DFT results

DFT (r2SCAN) gives FeRh5Ir6 [Immm] a DOS at the Fermi level of 1.03 per eV per atom.
DFT (r2SCAN) predicts that AgIn6Sn [P-1] has a DOS at the Fermi level of 0.41 per eV per atom.
DFT (r2SCAN) gives Ba6Au2Al [Immm] a DOS at the Fermi level of 0.77 per eV per atom.
DFT (r2SCAN) gives WMo2Cr [F-43m] a DOS at the Fermi level of 0.42 per eV per atom.
DFT (r2SCAN) predicts that V2Ru3Ge [Cmmm] has a DOS at the Fermi level of 0.47 per eV per atom.
DFT (r2SCAN) gives Hf3ZrRh2 [P4/mmm] a DOS at the Fermi level of 0.69 per eV per atom.
DFT (r2SCAN) predicts that ScPdIn2 [Cmcm] has a DOS at the Fermi level of 0.41 per eV per atom.
DFT (r2SCAN) predicts that Mg3RhGa [Pmmn] has a DOS at the Fermi level of 0.47 per eV per atom.
DFT (r2SCAN) gives Ca3Cu2Zn3 [Cmcm] a DOS at the Fermi level of 0.64 per eV per atom.
DFT (r2SCAN) predicts that CaRhAs2 [Pnma] has a DOS at the Fermi level of 0.45 per eV per atom.
DFT (r2SCAN) gives YMgPd2In4 [Amm2] a DOS at the Fermi level of 0.36 per eV per atom.
DFT (r2SCAN) gives Y3VB7 [Cmcm] a DOS at the Fermi level of 0.27 per eV per atom.
DFT (r2SCAN) predicts that NiPdAl2 [P4/mmm] has a DOS at the Fermi level of 0.35 per eV per atom.
DFT (r2SCAN) gives GdRuGa3 [Pm-3m] a DOS at the Fermi level of 0.36 per eV per atom.
DFT (r2SCAN) gives Mg3Sn5 [P4/mmm] a DOS at the Fermi level of 0.46 per eV per atom.
DFT (r2SCAN) gives CrCo2 [Cmcm] a DOS at the Fermi level of 0.66 per eV per atom.